First-principles data

According to r2SCAN, Ag2CuInS4 (I-4) (at 300 K) has an ω at 50% κph accumulation of 29 1/cm and an ω at 90% κph accumulation of 63 1/cm.
According to r2SCAN, monoclinic Ca2ZrTiO6 (P21/c, monoclinic) (absolute temperature 600 K) has an ω at 50% κph accumulation of 92 1/cm and an ω at 90% κph accumulation of 301 1/cm.
According to r2SCAN, orthorhombic Mg3Se2S (Immm, orthorhombic) (absolute temperature 300 K) has an ω at 50% κph accumulation of 53 1/cm and an ω at 90% κph accumulation of 142 1/cm.
At the r2SCAN+rVV10 level, half-Heusler NdPdBi (absolute temperature 300 K) shows an ω at 50% κph accumulation of 53 1/cm and an ω at 90% κph accumulation of 98 1/cm.
At the r2SCAN level, alpha-Si3N4 (P31c) (at 600 K) shows an ω at 50% κph accumulation of 127 1/cm and an ω at 90% κph accumulation of 297 1/cm.
According to r2SCAN, tetragonal Ta (P42/mnm, tetragonal) (absolute temperature 600 K) has an ω at 50% κph accumulation of 55 1/cm and an ω at 90% κph accumulation of 130 1/cm.
At the r2SCAN level, tetragonal BaCe2CoS5 (I4/mcm, tetragonal) (absolute temperature 300 K) shows an ω at 50% κph accumulation of 39 1/cm and an ω at 90% κph accumulation of 135 1/cm.
According to r2SCAN, tetragonal Hf3Ni4Bi2Sb2 (I-42m, tetragonal) (absolute temperature 300 K) has an ω at 50% κph accumulation of 43 1/cm and an ω at 90% κph accumulation of 102 1/cm.
According to r2SCAN+rVV10, HoSI (Pmmn) (at 600 K) has an ω at 50% κph accumulation of 56 1/cm and an ω at 90% κph accumulation of 236 1/cm.
At the r2SCAN level, Cu2MoO5 (C2/m) (at 300 K) shows an ω at 50% κph accumulation of 43 1/cm and an ω at 90% κph accumulation of 225 1/cm.
According to r2SCAN, NaCl-type GaN (absolute temperature 300 K) has an ω at 50% κph accumulation of 99 1/cm and an ω at 90% κph accumulation of 344 1/cm.
At the r2SCAN+U level, monoclinic CuCr3(PO4)4 (Pm, monoclinic) (absolute temperature 300 K) shows an ω at 50% κph accumulation of 71 1/cm and an ω at 90% κph accumulation of 152 1/cm.